First-principles data

Compound	Space group	Method	Remark	Result
BaCa2RuFe2O9	No. 156	OFR2	another spin order may be lower	net moment 10.17 μB/formula unit
Al3AsTe3	No. 20	r²SCAN+rVV10	-	net moment 0.00 μB/formula unit
CuV2O6	P-1	r²SCAN+U	the magnetic order is undecided	total spin moment per formula unit 1.00 μB
Ga2S3	C2	PBEsol	-	magnetic moment per formula unit 0.00 μB
BaHf2N3	No. 63	r²SCAN	-	net magnetic moment 0.00 μB per formula unit
BeMnF4	No. 63	r²SCAN	-	magnetic moment 0.00 μB per formula unit
MgInZrN3	No. 12	r²SCAN	-	total magnetic moment 0.00 μB/formula unit
half-Heusler HfCoAs	-	r²SCAN	-	magnetic moment 0.00 μB/formula unit
Ta2MoN3	P-62m	PBE	-	magnetic moment 0.36 μB per formula unit
(S4Br2)(BBr3)2	No. 1	r²SCAN+D4	-	magnetic moment per formula unit 0.00 μB
Ba3Au4Sb4	No. 71	r²SCAN+rVV10	-	net magnetic moment per formula unit 0.00 μB
Li4(O2)F3	No. 166	PBEsol	the magnetic order is undecided	total magnetic moment per formula unit 1.00 μB
Mn6TeO12	No. 148	r²SCAN	-	net moment 24.00 μB/formula unit
La2Ta2C3	No. 12	r²SCAN	-	magnetic moment 0.00 μB per formula unit
Y3PtSi3	Imm2	r²SCAN	-	net magnetic moment per formula unit 0.25 μB
NaCu23Ta8Se32	No. 111	r²SCANh	-	magnetic moment per formula unit 0.00 μB